First-principles data

compound; symmetry; system; theory; result
MoSeS; P-6m2; neutral S vacancy, S-rich; r²SCAN+rVV10; "unrelaxed formation energy 3.49 eV; change of net moment 0.0 μB"
Y2(CN2)3; No. 12; neutral N vacancy defect, 4i site at (0.01, 0, 0.24), N-rich conditions; r2SCAN meta-GGA; unrelaxed formation energy 3.92 eV
In2Ti2O7; No. 12; neutral In vacancy defect, at the In-rich extreme; r2SCAN meta-GGA; "unrelaxed formation energy 11.09 eV; change of net moment 1 μB"
chalcopyrite ZnSnP2; -; neutral Zn vacancy defect, at the Zn-rich extreme; r2SCAN meta-GGA; "unrelaxed formation energy 3.56 eV; change of net moment 0.0 μB"